Simulation summary

Q: What does r2SCAN+U give for Rb4Fe5O10 [I-4]?
A: The theoretical electronic band gap is 0.00 eV.

Q: What does r2SCAN+U give for VHPO4 [Cmc2_1]?
A: The formation energy from the elements is -2.17 eV per atom.

Task: estimate the r2SCAN with spin-orbit coupling result for Mg4CdTe5 [R3m].
Answer: spin splitting at the top of the valence band with the r2SCAN meta-GGA 0.000 meV, r2SCAN-calculated Rashba SOC parameter α of the VB edge 0.00 eV Å, spin splitting at the bottom of the conduction band with the r2SCAN meta-GGA 2 meV, r²SCAN conduction-band-edge Rashba constant 0.26 eV Å and single-axis share of the spin texture at the conduction band minimum in r²SCAN 50 %

Task: estimate the r2SCAN+rVV10 result for Mn5Cu3Li2Te10 [P2].
Answer: mass density 5.16 g/cc, energy above the lowest-energy combination of other phases 116 meV per atom, crystal binding energy relative to isolated atoms 3.28 eV per atom and DOS at the Fermi level 0.38 per eV per atom